Calculated properties

| Crystal | Symmetry | Case | Method | Dissolution energy of copper [eV] | Enthalpy of solution of Cu at saturation [eV] | Change in supercell volume due to one Cu atom [Å^3] | Change in heat of solution ΔH_sol on going from the elemental reference to saturation [eV] |
|---|---|---|---|---|---|---|---|
| Ti3NbC4 | Cmmm | dilute Cu solute | r²SCAN | 2.38 | 2.38 | 8.7 | 0.00 |